Computed values

Ca2Cu2PAs [P-6m2, No. 187] was studied in OFR2, where its volume of the conventional unit cell equals 112.4 Å³, its number of formula units Z equals 1 and its volume per atom equals 18.73 Å³. Na2O [Fm-3m] was studied in r²SCAN, where its cell volume equals 164.8 Å³, its number of atoms in the cell equals 12 and its volume per atom equals 13.74 Å³. CdCl2-type nickel dioxide was studied in r2SCAN+rVV10, where its unit cell volume (hexagonal axes, 9 atoms) equals 87.30 Å³ and its volume per atom equals 9.700 Å³. Within LDA, Rb2Au2Se3S [Amm2, No. 38] is found to have a unit cell volume of 426.9 Å³ and a number of formula units Z of 2. Within r²SCAN, Na2NpSnS4 [P2/m] is found to have a conventional cell volume (Z = 1) of 189.4 Å³. Hg2Zn2STe3 [Pm] was studied in PBEsol+D3, where its unit-cell volume equals 227.3 Å³ and its number of atoms in the cell equals 8. wurtzite gallium antimonide was studied in GGA-PBE, where its unit-cell volume (4 atoms) equals 120.0 Å³. Ru7Co [Im-3m, No. 229] was studied in MACE-MPA-0 (machine-learned potential), where its unit cell volume equals 224.0 Å³, its number of formula units Z equals 2 and its volume per atom equals 14.00 Å³.